{"compound": "Ag1 F1", "space_group": "P63/mmc, no. 194", "system": "conduction electrons", "method": "HSE06 + SOC", "highest power factor over relaxation time (300 K) [×10¹⁰ W/(m K² s)]": 2.8, "highest power factor over relaxation time (600 K) [×10¹⁰ W/(m K² s)]": 7.8, "highest power factor over relaxation time (900 K) [×10¹⁰ W/(m K² s)]": 14}
{"compound": "Ba3 P4 Si2", "space_group": "C2/c, no. 15", "system": "p-type transport", "method": "r2SCAN + SOC", "remark": "The undoped crystal's own electrons and holes change the coefficient by 10 μV/K or more up to 10¹⁹ per cm³ at 900 K, and the second set's often at heavier doping and lower temperature too. Those values, of which some even have their sign reversed, hang on the gap, and on giving electrons and holes the same relaxation time. r2SCAN usually makes a gap too narrow. HSE06 gives these bands a gap of 1.24 eV", "highest power factor over relaxation time (300 K) [×10¹⁰ W/(m K² s)]": 8.2, "highest power factor over relaxation time (600 K) [×10¹⁰ W/(m K² s)]": 15, "highest power factor over relaxation time (900 K) [×10¹⁰ W/(m K² s)]": 19}
{"compound": "Sr2WN3", "space_group": "P-1", "system": "electrons", "method": "r2SCAN + SOC", "remark": "The undoped crystal's own electrons and holes change the coefficient by 10 μV/K or more up to 10¹⁸ per cm³ at 900 K, and the second set's often at heavier doping and lower temperature too. Those values hang on the gap, and on giving electrons and holes the same relaxation time. r2SCAN usually makes a gap too narrow. HSE06 gives these bands a gap of 1.71 eV", "highest power factor over relaxation time (300 K) [×10¹⁰ W/(m K² s)]": 7.3, "highest power factor over relaxation time (600 K) [×10¹⁰ W/(m K² s)]": 19, "highest power factor over relaxation time (900 K) [×10¹⁰ W/(m K² s)]": 29}
{"compound": "rock-salt PbS", "system": "p-type transport", "method": "r2SCAN + SOC", "remark": "The undoped crystal's own electrons and holes change the coefficient by 10 μV/K or more up to 10¹⁸ per cm³ at 300 K, up to 10¹⁹ at 600 K and up to 10¹⁹ at 900 K, and the second set's often at heavier doping and lower temperature too. Those values hang on the gap, and on giving electrons and holes the same relaxation time. r2SCAN usually makes a gap too narrow. HSE06 gives these bands a gap of 0.29 eV", "highest power factor over relaxation time (300 K) [×10¹⁰ W/(m K² s)]": 14, "highest power factor over relaxation time (600 K) [×10¹⁰ W/(m K² s)]": 57, "highest power factor over relaxation time (900 K) [×10¹⁰ W/(m K² s)]": 110}
{"compound": "Cu1 Ge1 In1 Se4", "space_group": "I-4, no. 82", "system": "conduction electrons", "method": "r2SCAN + SOC", "highest power factor over relaxation time (300 K) [×10¹⁰ W/(m K² s)]": 4.5, "highest power factor over relaxation time (600 K) [×10¹⁰ W/(m K² s)]": 16, "highest power factor over relaxation time (900 K) [×10¹⁰ W/(m K² s)]": 28}
{"compound": "Bi1 S3 Sb1", "space_group": "Pnma, no. 62", "system": "p-type transport", "method": "r2SCAN + SOC", "remark": "The undoped crystal's own electrons and holes change the coefficient by 10 μV/K or more up to 10¹⁸ per cm³ at 900 K, and the second set's often at heavier doping and lower temperature too. Those values hang on the gap, and on giving electrons and holes the same relaxation time. r2SCAN usually makes a gap too narrow. HSE06 gives these bands a gap of 1.39 eV", "highest power factor over relaxation time (300 K) [×10¹⁰ W/(m K² s)]": 13, "highest power factor over relaxation time (600 K) [×10¹⁰ W/(m K² s)]": 24, "highest power factor over relaxation time (900 K) [×10¹⁰ W/(m K² s)]": 33}
{"compound": "Mg2 P2 Sr1", "space_group": "P-3m1, no. 164", "system": "conduction electrons", "method": "HSE06 + SOC", "highest power factor over relaxation time (300 K) [×10¹⁰ W/(m K² s)]": 16, "highest power factor over relaxation time (600 K) [×10¹⁰ W/(m K² s)]": 41, "highest power factor over relaxation time (900 K) [×10¹⁰ W/(m K² s)]": 68}
{"compound": "alpha-SrGe(PO4)2", "system": "conduction electrons", "method": "HSE06 + SOC", "highest power factor over relaxation time (300 K) [×10¹⁰ W/(m K² s)]": 5.0, "highest power factor over relaxation time (600 K) [×10¹⁰ W/(m K² s)]": 15, "highest power factor over relaxation time (900 K) [×10¹⁰ W/(m K² s)]": 25}
{"compound": "La1 N1 O2 Ti1", "space_group": "I212121, no. 24", "system": "conduction electrons", "method": "HSE06 + SOC", "highest power factor over relaxation time (with a coefficient of at least 100 microvolt per K, 300 K) [×10¹⁰ W/(m K² s)]": 9.7}
{"compound": "SrPtO3", "space_group": "Cmcm", "system": "electrons", "method": "r2SCAN + SOC", "remark": "The undoped crystal's own electrons and holes change the coefficient by 10 μV/K or more up to 10¹⁸ per cm³ at 900 K, and the second set's often at heavier doping and lower temperature too. Those values hang on the gap, and on giving electrons and holes the same relaxation time. r2SCAN usually makes a gap too narrow. HSE06 gives these bands a gap of 2.86 eV", "highest power factor over relaxation time (300 K) [×10¹⁰ W/(m K² s)]": 27, "highest power factor over relaxation time (600 K) [×10¹⁰ W/(m K² s)]": 54, "highest power factor over relaxation time (900 K) [×10¹⁰ W/(m K² s)]": 68}
{"compound": "Al2 Ge1 O1", "space_group": "I-42d, no. 122", "system": "conduction electrons", "method": "HSE06 + SOC", "highest power factor over relaxation time (300 K) [×10¹⁰ W/(m K² s)]": 2.5, "highest power factor over relaxation time (600 K) [×10¹⁰ W/(m K² s)]": 7.6, "highest power factor over relaxation time (900 K) [×10¹⁰ W/(m K² s)]": 15}
{"compound": "O6 P2 Pt1", "space_group": "Pmna, no. 53", "system": "conduction electrons", "method": "r2SCAN + SOC", "highest power factor over relaxation time (300 K) [×10¹⁰ W/(m K² s)]": 10, "highest power factor over relaxation time (600 K) [×10¹⁰ W/(m K² s)]": 14, "highest power factor over relaxation time (900 K) [×10¹⁰ W/(m K² s)]": 13}
{"compound": "ordered W0.5Mo0.5Se2", "space_group": "P-6m2, no. 187", "system": "p-type transport", "method": "r2SCAN + SOC", "remark": "The undoped crystal's own electrons and holes change the coefficient by 10 μV/K or more up to 10¹⁸ per cm³ at 900 K, and the second set's often at heavier doping and lower temperature too. Those values hang on the gap, and on giving electrons and holes the same relaxation time. r2SCAN usually makes a gap too narrow. HSE06 gives these bands a gap of 1.30 eV", "highest power factor over relaxation time (300 K) [×10¹⁰ W/(m K² s)]": 7.1, "highest power factor over relaxation time (600 K) [×10¹⁰ W/(m K² s)]": 16, "highest power factor over relaxation time (900 K) [×10¹⁰ W/(m K² s)]": 26}
{"compound": "Ba1 Bi1 F1 Se2", "space_group": "P4/nmm, no. 129", "system": "p-type transport", "method": "r2SCAN + SOC", "remark": "The undoped crystal's own electrons and holes change the coefficient by 10 μV/K or more up to 10¹⁹ per cm³ at 600 K and up to 10²⁰ at 900 K, and the second set's often at heavier doping and lower temperature too. Those values, of which some even have their sign reversed, hang on the gap, and on giving electrons and holes the same relaxation time. r2SCAN usually makes a gap too narrow. HSE06 gives these bands a gap of 0.54 eV", "highest power factor over relaxation time (300 K) [×10¹⁰ W/(m K² s)]": 10, "highest power factor over relaxation time (600 K) [×10¹⁰ W/(m K² s)]": 20, "highest power factor over relaxation time (900 K) [×10¹⁰ W/(m K² s)]": 30}
{"compound": "Bi3 In1 Se8 Sn2", "space_group": "C2/m, no. 12", "system": "conduction electrons", "method": "r2SCAN + SOC", "remark": "The undoped crystal's own electrons and holes change the coefficient by 10 μV/K or more up to 10¹⁹ per cm³ at 300 K, up to 10¹⁹ at 600 K and up to 10²⁰ at 900 K, and the second set's often at heavier doping and lower temperature too. Those values hang on the gap, and on giving electrons and holes the same relaxation time. r2SCAN usually makes a gap too narrow. HSE06 gives these bands a gap of 0.08 eV", "highest power factor over relaxation time (with a coefficient of at least 100 microvolt per K, 300 K) [×10¹⁰ W/(m K² s)]": 2.6}
{"compound": "B1 La1 O3", "space_group": "Pnma, no. 62", "system": "p-type transport", "method": "HSE06 + SOC", "highest power factor over relaxation time (300 K) [×10¹⁰ W/(m K² s)]": 22, "highest power factor over relaxation time (600 K) [×10¹⁰ W/(m K² s)]": 33, "highest power factor over relaxation time (900 K) [×10¹⁰ W/(m K² s)]": 40}